First-principles data

According to r²SCAN, Ti4SiC2Sb in P-6m2 has a calculated E_gap with SO coupling of 0.00 eV.
At the r²SCAN level, Ca5PtAu2 in Pbam shows a calculated E_gap with SO coupling of 0.00 eV.
At the r²SCAN level, UCe2S3 in P-3m1 shows a calculated E_gap with SO coupling of 0.00 eV.
At the HSE06 level, K3AgMg4(AsO4)2(PO4)2·4H2O in P1 shows a calculated E_gap with SO coupling of 4.71 eV, a density of 3.10 g/cm3 and an energy above the lowest-energy combination of other phases of 14 meV/atom.
According to HSE06, a random alloy of Ca2Ge0.625Si0.375O4 in Pnma has a calculated E_gap with SO coupling of 5.56 eV, a calculated E_g (direct) of 5.77 eV and a calculated band-gap bowing of 0.33 eV.
At the r²SCAN level, Sn4SbAs5 in I4/mmm shows a calculated E_gap with SO coupling of 0.00 eV.
According to r²SCAN, SnGa2Pd2Sc in P-3m1 has a calculated E_gap with SO coupling of 0.00 eV.
According to HSE06, Sb2Se in P2/m has a calculated E_gap with SO coupling of 0.00 eV.
At the HSE06 level, Al8InNa6Rb17F48 in R3m shows a calculated E_gap with SO coupling of 6.27 eV.
According to r²SCAN, Pt12CoMg3 in P4/mmm has a calculated E_gap with SO coupling of 0.00 eV.
According to HSE06, Y3GeTe2 in C2/m has a calculated E_gap with SO coupling of 0.00 eV.
According to r²SCAN, PtCd2Li3O6 in C2/m has a calculated E_gap with SO coupling of 0.00 eV.
At the HSE06 level, the random-alloy phase of Bi1.875La0.125S3 in Pnma shows a calculated E_gap with SO coupling of 1.58 eV and a calculated E_g (direct) of 2.21 eV.
According to r²SCAN, La2RuIrIn4 in Amm2 has a calculated E_gap with SO coupling of 0.00 eV.
At the r²SCAN level, AuAgLaSr in Amm2 shows a calculated E_gap with SO coupling of 0.00 eV.
According to HSE06, the random-alloy phase of ZrS1.872O0.128 in P-3m1 has a calculated E_gap with SO coupling of 1.82 eV, a calculated min. direct E_g (sampled k-points) of 2.66 eV and a calculated band-gap bowing of 2.64 eV.
According to r2SCAN+rVV10, NpMnNa2Te4 in P2/m has a calculated E_gap with SO coupling of 0.00 eV.
According to HSE06, the random-alloy phase of Mg0.877Zn0.123O in Fm-3m has a calculated E_gap with SO coupling of 5.57 eV.
According to r2SCAN+rVV10, Sr2LaSnO in P4/mmm has a calculated E_gap with SO coupling of 0.00 eV.
At the HSE06 level, Pd2AcLaP2 in P-3m1 shows a calculated E_gap with SO coupling of 0.00 eV.
At the r²SCAN level, Pt12NiMg3 in P4/mmm shows a calculated E_gap with SO coupling of 0.00 eV.
At the r²SCAN level, Sn2AgBa in Cmcm shows a calculated E_gap with SO coupling of 0.00 eV.
At the r²SCAN level, NiCaSb in Pnma shows a calculated E_gap with SO coupling of 0.00 eV.
At the HSE06 level, the random-alloy phase of In1.792Al0.208O3 in R-3c shows a calculated E_gap with SO coupling of 2.83 eV.
According to HSE06, AlMoNbHf in F-43m has a calculated E_gap with SO coupling of 0.00 eV.
According to HSE06, a random alloy of Sb2S0.75Se2.25 in Pnma has a calculated E_gap with SO coupling of 1.50 eV, a calculated E_g (direct) of 1.69 eV and a calculated band-gap bowing of 0.15 eV.
According to r²SCAN, InPtDy in P-62m (remark: 4f levels left out) has a calculated E_gap with SO coupling of 0.00 eV.
According to r²SCAN, V8Zr3Hf in R3m has a calculated E_gap with SO coupling of 0.00 eV.
According to r²SCAN, ZnPtRhY in F-43m has a calculated E_gap with SO coupling of 0.00 eV.
At the HSE06 level, Ba2AuZrS5 in Cmc21 shows a calculated E_gap with SO coupling of 0.00 eV.
According to r²SCAN, Sn2Pd3Ba in P6/mmm has a calculated E_gap with SO coupling of 0.00 eV.
According to HSE06, the random-alloy phase of Ge1.111Si1.889N4 in P63/m has a calculated E_gap with SO coupling of 5.16 eV and a calculated E_g (direct) of 5.27 eV.